First-principles data

formula	symmetry	theory	result
cubic Sr3Ni4In4 intermetallic	I-43m	r²SCAN	reflectance (450 nm) 46 %; reflectance (550 nm) 54 %; reflectance (633 nm) 54 %; reflectance (650 nm) 54 %
triclinic ZnCl6 (zinc chloride)	P-1	r²SCAN+SOC	valence spin splitting 0.00 meV; valence spin splitting coefficient α 0.00 eV Å; conduction spin splitting 0.00 meV; conduction spin splitting coefficient α 0.00 eV Å